BaMnNiP2 in I-4m2 was studied in r2SCAN, where its bulk modulus B equals 68 GPa.